compound & space group & method & MCA constant [MJ/m³] & MAE [meV per magnetic atom] \\
\hline
tetragonal As2 Co1 Rh1 Sr1 & I-4m2 & r2SCAN + SOC & -0.28 & -0.17 \\